{"compound": "SrLaZn3In", "space_group": "No. 156", "method": "WC", "cell volume V (6 atoms) [Å³]": 147.4}
{"compound": "TaSbV2O10", "space_group": "No. 38", "method": "r2SCAN", "cell volume V (28 atoms) [Å³]": 425.4}
{"compound": "Ag2HgSnS2Te2", "space_group": "No. 42", "method": "r2SCAN", "cell volume V [Å³]": 932.8, "number of atoms in the cell": 32}
{"compound": "MgCd2HgTe4", "space_group": "No. 38", "method": "r2SCAN", "cell volume V [Å³]": 559.0, "number of formula units Z": 2, "volume per atom [Å³]": 34.94}
{"compound": "MnRh6CdIn4", "space_group": "No. 65", "method": "PBEsol", "cell volume V (Z = 2) [Å³]": 377.9}
{"compound": "Y6AsBi2Sb3", "space_group": "No. 5", "method": "PBEsol", "cell volume V [Å³]": 678.1, "number of formula units Z": 2}
{"compound": "La2Co2B3C", "space_group": "P1", "method": "PBEsol", "cell volume V [Å³]": 113.7, "number of atoms in the cell": 8}
{"compound": "Au4PbSnP4", "space_group": "No. 38", "method": "PET-OMat-S (machine-learned potential)", "cell volume V [Å³]": 427.6, "number of atoms in the cell": 20, "volume per atom [Å³]": 21.38}
{"compound": "Ga2Al2SbP3", "space_group": "Pm", "method": "LDA", "cell volume V [Å³]": 351.2, "number of atoms in the cell": 16}
{"compound": "Fe2Ni", "space_group": "No. 164", "method": "HSE06", "cell volume V [Å³]": 73.03, "number of formula units Z": 2, "volume per atom [Å³]": 12.17}
{"compound": "SnGeSeTe", "space_group": "R3m", "method": "r²SCAN+rVV10", "cell volume V (hexagonal axes) [Å³]": 654.5, "number of formula units Z": 6, "volume per atom [Å³]": 27.27}
{"compound": "Ba6Ca7", "space_group": "No. 12", "method": "r2SCAN", "cell volume V [Å³]": 1392, "number of formula units Z": 2}